DFT results

[DFT-PBE] monoclinic lanthanum vanadate: energy of formation = -3.02 eV/atom
[N12] Sc3HfTa2P6 (space group C2/m): energy of formation = -1.23 eV/atom
[DFT-r2SCAN] BaAg2Al5 (space group Immm, No. 71): energy of formation = -0.20 eV/atom
[r²SCAN+U] Mn3ReO6 (space group P1): energy of formation = -1.93 eV/atom
[r²SCAN+rVV10] ordered Sn0.5Ge0.5Se (space group R3m, No. 160): energy of formation = -0.32 eV/atom
[DFT-r2SCAN] AcTiO3 (space group I4/mcm, No. 140): energy of formation = -3.52 eV/atom
[DFT-r2SCAN] SrTm2O4 (space group Pnma, No. 62): energy of formation = -3.74 eV/atom
[r²SCAN+U] SrNi3Pd4O12 (space group Im-3, No. 204): energy of formation = -0.98 eV/atom